Calculated properties

Q: What does r2SCAN+rVV10 give for Zr(0001) [P6₃/mmc] on a KErTe₂(0001) [R-3m] substrate?
A: The d_min (film–substrate) is 3.66 angstrom and the dipole potential step across the interface is 2.37 eV.